Simulation summary

- Ni<sub>2</sub>Fe<sub>3</sub>Sn(PO<sub>4</sub>)<sub>6</sub> in R3, No. 146: DFT-HSE06 computed E<sub>gap</sub> 0.00 eV